Simulation summary

Q: What does DFT-r2SCAN give for the mercury cadmium zinc fluoride HgCdZnF₆ [P-31c]?
A: The unit cell volume is 251.1 Å³ and the number of atoms in the cell is 18.

Q: What does DFT-r2SCAN give for ZnAlCrS4 [P3m1]?
A: The unit cell volume (Z = 1) is 136.6 Å³ and the volume per atom is 19.51 Å³.

Task: estimate the DFT (LDA) result for AgSbPCl [Amm2].
Answer: unit cell volume (16 atoms) 330.3 Å³ and volume per atom 20.64 Å³

Task: estimate the rev-vdW-DF2 result for the magnesium lutetium oxide MgLu₃O [Pm-3m].
Answer: unit cell volume 102.5 Å³ and number of atoms in the cell 5

Task: estimate the PET-OMAD-S (machine-learned potential) result for α-zinc phosphide.
Answer: unit cell volume (Z = 8) 716.2 Å³

Task: estimate the SevenNet-l3i5+D3(BJ) (machine-learned potential) result for magnesium metagermanate [C2/m].
Answer: unit cell volume (Z = 4) 205.1 Å³

Q: What does r²SCAN+rVV10 give for Rb₄N₂Cl₃ [C2/c]?
A: The unit cell volume is 1123 Å³ and the number of formula units Z is 4.

Q: What does DFT-r2SCAN give for Ga₂SeS₂ [Imm2]?
A: The unit cell volume (Z = 2) is 229.3 Å³.

Task: estimate the DFT (LDA) result for Ta₃Mo₃Ge₂Si [P-62m].
Answer: unit cell volume (Z = 1) 136.9 Å³

Q: What does DFT (LDA) give for calcium peroxide [I4/mmm]?
A: The unit cell volume (6 atoms) is 67.43 Å³.

Task: estimate the SevenNet-l3i5 (machine-learned potential) result for the strontium niobium oxide Sr₄Nb₂O₉ [P-3m1].
Answer: unit cell volume 239.8 Å³ and number of atoms in the cell 15

Q: What does MACE-MPA-0+D3(BJ) (machine-learned potential) give for SbS₂ [C2/m]?
A: The unit cell volume (Z = 4) is 274.8 Å³.

Task: estimate the Stillinger-Weber (force field) result for Cd₄HgS₄Te [Imm2].
Answer: unit cell volume 530.4 Å³ and number of formula units Z 2

Q: What does DFT-PBEsol give for MgPb3Hg2Te6 [C2]?
A: The unit cell volume is 959.9 Å³ and the number of atoms in the cell is 24.

Q: What does r²SCAN+rVV10 give for the lanthanum tin sulfide La₃SnS₂ [Immm]?
A: The unit cell volume is 344.3 Å³ and the number of formula units Z is 2.

Q: What does DFT-r2SCAN give for Mg4SnTe4Se [Cm]?
A: The unit cell volume (Z = 2) is 678.3 Å³ and the volume per atom is 33.92 Å³.

Task: estimate the DFT-PBEsol result for the cadmium mercury sulfide Cd₄HgS₅ [Imm2].
Answer: unit cell volume 496.5 Å³, number of formula units Z 2 and volume per atom 24.83 Å³

Q: What does DFT-r2SCAN give for Zr₂NCl₂ [P-3m1]?
A: The unit cell volume is 93.00 Å³, the number of formula units Z is 1 and the volume per atom is 18.60 Å³.

Task: estimate the PET-OMAD-S (machine-learned potential) result for the gallium niobium carbide GaNbC₂ [P6₃mc].
Answer: unit cell volume 106.0 Å³ and number of formula units Z 2

Task: estimate the PET-OMat-S (machine-learned potential) result for K2Sb2STeSe2 [P1].
Answer: unit cell volume 287.6 Å³, number of formula units Z 1 and volume per atom 35.95 Å³

Q: What does PET-OMAD-S (machine-learned potential) give for Cu2Ni3Sn2 [Cm] (remark: doubtful: it relaxed to a cell whose proportions differ from the given one's by over 8%)?
A: The unit cell volume is 204.0 Å³ and the number of formula units Z is 2.

Task: estimate the r²SCAN+rVV10 result for cubic BTO.
Answer: unit cell volume (5 atoms) 63.15 Å³

Task: estimate the Stillinger-Weber (force field) result for Cd₄Zn₂Se₂TeS₃ [P1].
Answer: unit cell volume 305.4 Å³ and number of atoms in the cell 12

Q: What does DFT-PBE give for the lithium silver arsenide Li₂AgAs [Cmcm]?
A: The unit cell volume (Z = 4) is 287.3 Å³.

Q: What does DFT-r2SCAN give for the aluminum zirconium nitride AlZr₆N₄ [Cmcm]?
A: The unit cell volume is 633.6 Å³, the number of atoms in the cell is 44 and the volume per atom is 14.40 Å³.

Q: What does r²SCAN+rVV10 give for TaPt [P4/mmm]?
A: The unit cell volume (Z = 1) is 33.06 Å³ and the volume per atom is 16.53 Å³.

Q: What does r²SCAN+SOC give for intermetallic Ir₆Cd₃Al₂Ga [Cmmm]?
A: The unit cell volume is 361.1 Å³ and the number of atoms in the cell is 24.

Task: estimate the DFT-r2SCAN result for intermetallic LiCrRu₂ [Fm-3m].
Answer: unit cell volume 195.2 Å³ and number of atoms in the cell 16

Q: What does r²SCAN+rVV10 give for BaAg2PtSi [I4mm]?
A: The unit cell volume is 216.9 Å³, the number of atoms in the cell is 10 and the volume per atom is 21.69 Å³.

Task: estimate the PET-MAD-S 1.6 (machine-learned potential) result for SrRhGa3 [I4mm].
Answer: unit cell volume 202.3 Å³, number of atoms in the cell 10 and volume per atom 20.23 Å³

Q: What does r²SCAN+rVV10 give for C₁₇H₁₁N₂O₄Re [P-1]?
A: The unit cell volume is 749.0 Å³, the number of atoms in the cell is 70 and the volume per atom is 10.70 Å³.

Q: What does DFT-r2SCAN give for Sn5C2Ge3 [R3m]?
A: The unit cell volume (hexagonal axes) is 704.6 Å³, the number of atoms in the cell is 30 and the volume per atom is 23.49 Å³.